Calculated properties

When PdB3 (No. 194) is calculated with DFT (r2SCAN), the magnetic moment is 0.00 μB per atom.

We ran DFT (r2SCAN) on Ni3S4 (No. 12) and found that its magnetic moment is 0.03 μB per atom.

When Ga4Ru5Nb (No. 123) is calculated with DFT (r2SCAN), the magnetic moment is 0.00 μB per atom.

We ran r2SCAN+U on Cu2CaBaO4 (No. 123) and found that its magnetic moment is 0.00 μB per atom.

When ZnCoLa4 (No. 11) is calculated with DFT (r2SCAN), the magnetic moment is 0.00 μB per atom.

When TaCu2AgS4 (No. 111) is calculated with DFT (r2SCAN), the magnetic moment is 0.00 μB per atom.

When Hf2FeRu (P4/mmm) is calculated with DFT (r2SCAN), the magnetic moment is 0.00 μB per atom.

We ran r2SCAN+U on MoUO5 (No. 54) and found that its magnetic moment is 0.00 μB per atom.

We ran DFT (r2SCAN) on Zn2Sc (No. 194) and found that its magnetic moment is 0.00 μB per atom.

We ran r2SCAN+rVV10 on NbAuSbTe4 (No. 62) and found that its magnetic moment is 0.00 μB per atom.

When MnNiZnF6 (No. 163) is calculated with r2SCAN+U, the magnetic moment is 0.33 μB per atom.

We ran r2SCAN+U on CuFeHf2O6 (P21/c) and found that its magnetic moment is 0.00 μB per atom.

When ZrTe (No. 109) is calculated with DFT (r2SCAN), the magnetic moment is 0.00 μB per atom.

When C12H16Br2CuN4O4 (No. 14) is calculated with r2SCAN+rVV10, the magnetic moment is 0.03 μB per atom.

We ran DFT (r2SCAN) on RhAgCsF6 (No. 149) and found that its magnetic moment is 0.00 μB per atom.

When RbRa27In24OSe19 (Cm) is calculated with DFT (r2SCAN), the magnetic moment is 0.00 μB per atom.

When Bi2SnHg (No. 123) is calculated with r2SCAN+rVV10, the magnetic moment is 0.00 μB per atom.

When Sr3ScInSb4 (Pnnm) is calculated with DFT (r2SCAN), the magnetic moment is 0.00 μB per atom.

When Tm2O2Te (No. 164) is calculated with DFT (r2SCAN), the magnetic moment is 0.71 μB per atom.

We ran DFT (LDA) on MnNi2Al4 (R-3m) and found that its magnetic moment is 0.24 μB per atom.

We ran r2SCAN0 on trirutile Li2GeF6 and found that its magnetic moment is 0.00 μB per atom.

We ran DD-r2SCANH on SnNi4SiO8 (No. 216) and found that its magnetic moment is 0.57 μB per atom.

We ran DFT (r2SCAN) on CrZrV2O6 (R3) (remark: the magnetic order is undecided) and found that its magnetic moment is 0.00 μB per atom.

When KOsP2O8 (No. 148) is calculated with DFT (r2SCAN), the magnetic moment is 0.00 μB per atom.